TiNb5C4 in C2/m
functional: DFT (r2SCAN)
bulk modulus: 235 GPa